Simulation summary

crystal & space group & case & functional & theoretical bandgap energy [eV] & expt. \\
\hline
cubic double perovskite Ba2LuOsO6 & - & - & HSE06 & 1.90 & - \\
ordered Hg0.5Cd0.5Te & No. 156 & - & r2SCAN+rVV10 & 0.21 & - \\
C11H11N3O4 & P-1 & - & HSE06 & 2.92 & - \\
BaLa2In2Se7 & No. 55 & - & HSE06 & 1.60 & - \\
ordered CaPd2Sn0.5Ge0.5Si & No. 99 & 1/1 SL & LDA & 0.00 & - \\
body-centered cubic V & - & -0.75% axial strain in the [111] direction & PBEsol+DMFT & 0.00 & unstrained V (Im-3m): band gap 0 eV (a metal, no gap) \\
LiPd2Tl & No. 139 & - & r2SCAN & 0.00 & - \\
RhCu5 & No. 164 & - & TM & 0.00 & - \\